Computed values

HSE06 gives cubic SrNa6Br8 (No. 225) a calculated smallest direct gap of 5.50 eV, a calculated band gap including spin-orbit coupling of 5.31 eV and a calculated minimum direct band gap with spin-orbit coupling of 5.31 eV.
HSEsol predicts that orthorhombic ZnSi2PN5 (No. 36) has a calculated smallest direct gap of 4.16 eV, a mass per unit volume of 3.99 g/cm^3 and a formation energy ΔEcp relative to the most competing phases of 115 meV per atom.